With HSE06 hybrid DFT, we obtain for In2BrCl (space group Amm2) a theoretical band gap energy Eg of the free-standing monolayer of 3.18 eV.
With HSE06 hybrid DFT, we obtain for SnSe (space group Cmcm) a theoretical band gap energy Eg of the free-standing monolayer of 2.15 eV.
With r2SCAN+rVV10, we obtain for PuB2O6 (space group C2) a theoretical band gap energy Eg of the free-standing monolayer of 1.55 eV and a theoretical monolayer band gap with spin-orbit coupling of 1.50 eV.
With HSE06 hybrid DFT, we obtain for triclinic C14H16N2O8Zn (space group P-1, no. 2) a theoretical band gap energy Eg of the free-standing monolayer of 2.89 eV.
With r2SCAN+rVV10, we obtain for monoclinic Bi(HSeO3)(SeO3) (space group Cc, no. 9) a theoretical band gap energy Eg of the free-standing monolayer of 4.27 eV and a theoretical smallest direct gap of the isolated layer of 4.42 eV.
With r2SCAN+rVV10, we obtain for rhombohedral BaSn2Sb2 (barium tin antimonide) (space group R-3m, no. 166) a theoretical band gap energy Eg of the free-standing monolayer of 0.83 eV, a theoretical smallest direct gap of the isolated layer of 0.91 eV and a theoretical monolayer band gap with spin-orbit coupling of 0.76 eV.
Calculations on monoclinic CrNbS5 (chromium niobium sulfide) (space group P21/m, no. 11) with r2SCAN+rVV10 yield a theoretical band gap energy Eg of the free-standing monolayer of 0.00 eV.
Calculations on tetragonal Pb9TiO11 (lead titanium oxide) (space group P4, no. 75) with HSE06 hybrid DFT yield a theoretical band gap energy Eg of the free-standing monolayer of 3.82 eV.
With HSE06 hybrid DFT, we obtain for MoSe2 (space group P63/mmc) a theoretical band gap energy Eg of the free-standing monolayer of 1.90 eV.
With HSE06 hybrid DFT, we obtain for rhombohedral SiP2Se6 (space group R3, no. 146) a theoretical band gap energy Eg of the free-standing monolayer of 2.15 eV.